When ZrN [#71] is calculated with GGA-PBE, the volume of the conventional unit cell (4 atoms) is 48.54 Å³.
When Fr3RbSe2 [P-4m2] is calculated with r²SCAN+rVV10, the unit-cell volume is 295.4 Å³ and the number of formula units Z is 1.
We ran DFT-LDA on Zr2TiTc2 [#139] and found that its unit cell volume (10 atoms) is 164.7 Å³.
When PbZnTe2 [P3m1] is calculated with PET-OMAD-S+D3(BJ) (machine-learned potential), the cell volume (8 atoms) is 250.3 Å³.
We ran GGA-PBE on hcp Zn [#194] and found that its unit cell volume is 30.40 Å³ and its number of atoms in the cell is 2.
We ran r²SCAN+rVV10 on Li4HfCO6 [C2] and found that its unit cell volume is 252.9 Å³ and its number of atoms in the cell is 24.
When Sc2InYN4 [P4/mmm] is calculated with GGA-PBE, the conventional cell volume (8 atoms) is 101.8 Å³ and the volume per atom is 12.73 Å³.
We ran r²SCAN on YScAl [#63] and found that its volume of the conventional unit cell is 288.5 Å³ and its number of atoms in the cell is 12.
We ran r²SCAN on Hg2Te [P-3m1] and found that its unit cell volume (3 atoms) is 83.46 Å³.
When NiSi2 [#164] is calculated with GGA-PBE, the volume of the unit cell (3 atoms) is 38.47 Å³.
When Cd2STe [#166] is calculated with r²SCAN, the volume of the unit cell (hexagonal axes) is 290.5 Å³ and the number of formula units Z is 3.
We ran GFN1-xTB (tight binding) on CGe6Si [#156] and found that its volume of the unit cell is 168.9 Å³, its number of atoms in the cell is 8 and its volume per atom is 21.12 Å³.
We ran r²SCAN on RbCu2Zn2As3 [P-4m2] and found that its unit cell volume (Z = 1) is 167.0 Å³.
We ran PET-MAD-S 1.6 (machine-learned potential) on Sc4NS3 [#65] and found that its unit-cell volume is 256.5 Å³ and its number of formula units Z is 2.
When Hg3S2Se [#156] is calculated with Stillinger-Weber (force field), the volume of the unit cell is 156.4 Å³ and the number of formula units Z is 1.
We ran GGA-PBEsol on ReMn3Zn4 [P4/mmm] and found that its unit-cell volume is 105.4 Å³, its number of formula units Z is 1 and its volume per atom is 13.17 Å³.